DFT results

formula & theory & remark & result & expt. \\
\hline
trigonal Rb$_{2}$PtC$_{2}$ (10$\bar{1}$0)/tetragonal CdGeAs$_{2}$ (100) interface & r2SCAN+rVV10 & - & W$_{sep}$ 0.50 J m-2; shortest interatomic distance across the interface 2.64 angstrom; interface dipole -2.89 eV & - \\
F-43m ZnSe(110) on Fm-3m Na2Te(110) & r2SCAN+rVV10 & - & W$_{sep}$ 0.430 J m-2; shortest interatomic distance across the interface 2.66 angstrom; interface dipole 1.14 eV & - \\
In (101) deposited on B-ended aluminium diboride-structured AlB$_{2}$ (0001) & r2SCAN+rVV10 & - & W$_{sep}$ 1.42 J m-2; W$_{adh}$ (upper limit 2 × metal surface energy) 1.03 J m-2; equilibrium contact angle 0 deg; interface distance d$_{int}$ 2.36 angstrom & - \\
cubic Pd (111)/orthorhombic Cu$_{3}$Al (001) interface & r2SCAN+rVV10 & - & W$_{sep}$ 3.91 J m-2; shortest interatomic distance across the interface 2.30 angstrom; work function of the film minus that of the substrate 0.811 eV & - \\
Rh (001) deposited on orthorhombic perovskite-structured SrHfO$_{3}$ (001) & r2SCAN+rVV10 & this method failed a lab check: a work of adhesion's change between two substrates & W$_{sep}$ 1.75 J m-2; W$_{adh}$ (upper limit 2 × metal surface energy) 1.75 J m-2; equilibrium contact angle 116 deg & - \\
hexagonal YSi$_{2}$ (10$\bar{1}$1)/tetragonal MgAs$_{4}$ (100) interface & r2SCAN+rVV10 & this method failed a lab check: work of separation & W$_{sep}$ 0.773 J m-2 & - \\
hexagonal Tl (0001)/cubic NiAl (111) interface & r2SCAN+rVV10 & - & W$_{sep}$ 1.88 J m-2; shortest interatomic distance across the interface 2.58 angstrom; work function of the film minus that of the substrate -0.77 eV & - \\
monoclinic NiPS$_{3}$ (001)/cubic ZnFe$_{2}$O$_{4}$ (111) interface & r2SCAN+rVV10 & - & W$_{sep}$ 0.75 J m-2; shortest interatomic distance across the interface 1.60 angstrom; interface dipole 0.03 eV & - \\
tetragonal Hf$_{3}$Ge$_{2}$ (100)/orthorhombic GeS (100) interface, lattice match 3 & r2SCAN+rVV10 & this method failed a lab check: work of separation & W$_{sep}$ 2.26 J m-2 & - \\
cubic Si (100)/cubic SnF$_{3}$ (100) interface & r2SCAN+rVV10 & - & W$_{sep}$ 0.98 J m-2; shortest interatomic distance across the interface 1.67 angstrom & - \\
Ni (001) deposited on ZrO$_{2}$ (001) (tetragonal zirconia type) & r2SCAN+rVV10 & this method failed a lab check: a work of adhesion's change between two substrates & W$_{sep}$ 1.76 J m-2; W$_{adh}$ (upper limit 2 × metal surface energy) 1.76 J m-2; equilibrium contact angle 113 deg & Ni on ZrO2: work of adhesion = 0.9 J/m² (liquid metal) \\
rhombohedral InSe (0001)/tetragonal MgSiAs$_{2}$ (100) interface & r2SCAN+rVV10 & - & W$_{sep}$ 0.31 J m-2; shortest interatomic distance across the interface 2.74 angstrom; interface dipole -0.16 eV & - \\